{"compound": "monoclinic In6S7 (hexaindium heptasulfide)", "space_group": "P21/m, no. 11", "system": "at 300 K", "method": "r²SCAN", "median free path (heat carriers) [nm]": 2.8, "median speed (heat carriers) [km/s]": 1.3, "median lifetime (heat carriers) [ps]": 2.3}
{"compound": "monoclinic MnTiO4", "space_group": "P2/c, no. 13", "method": "r2SCAN+U", "energy above hull [meV/atom]": 28, "density [g/cm³]": 4.75}
{"compound": "monoclinic CsEu2I5", "space_group": "P21/c, no. 14", "method": "r2SCAN+rVV10", "bulk modulus [GPa]": 21}
{"compound": "orthorhombic Ba2Ge", "space_group": "Pnma, no. 62", "method": "r²SCAN", "mean Bader charge (Ba) [e]": 1.08, "mean Bader charge (Ge) [e]": -2.17}
{"compound": "o-hafnium oxide", "space_group": "Pca21, no. 29", "system": "neutral Hf-site vacancy, Hf-rich", "method": "r²SCAN", "defect formation energy [eV]": 15.85}
{"compound": "orthorhombic La2Ni2Au", "space_group": "Cmmm, no. 65", "method": "r²SCAN", "nearest neighbours (Ni–Ni) [Å]": 2.46, "nearest neighbours (Ni–Au) [Å]": 2.76, "nearest neighbours (La–Ni) [Å]": 2.93}
{"compound": "orthorhombic GaO2H (100) contacted by fcc Pt (111)", "method": "r2SCAN+rVV10 with HSE06 band edges", "remark": "this method failed a lab check: a barrier's change between two metals on one substrate", "electron barrier [eV]": 1.67, "hole barrier [eV]": 3.85}
{"compound": "Ag3AsO3", "space_group": "R3c", "system": "+1.5% biaxial strain in the (0001) plane, other dimensions held", "method": "r²SCAN", "mean electron mass [electron masses]": 1.09}
{"compound": "monoclinic Ca2ZnPN", "space_group": "P21/m, no. 11", "system": "at 600 K", "method": "r²SCAN", "lattice thermal conductivity (a) [W/(m K)]": 2.6, "lattice thermal conductivity (b) [W/(m K)]": 3.3, "lattice thermal conductivity (c) [W/(m K)]": 1.8}
{"compound": "hexagonal RhZn2Ge", "space_group": "P63/mmc, no. 194", "method": "r²SCAN", "plasma frequency [eV]": 5.68, "rms Fermi velocity [×10⁵ m/s]": 10.1, "resistivity times mean free path [×10⁻¹⁶ Ω m²]": 15.9, "lowest plasma frequency [eV]": 2.63, "highest plasma frequency [eV]": 6.70, "resistivity times mean free path along best axis [×10⁻¹⁶ Ω m²]": 11.5}
{"compound": "rhombohedral MgCd4Se2Te3", "space_group": "R3m, no. 160", "method": "PBEsol+D3", "hole mass (harmonic mean over directions) [m_e]": 0.206}
{"compound": "UPtZn", "space_group": "Pnma", "method": "r²SCAN", "shear modulus [GPa]": 33, "Young's modulus [GPa]": 90}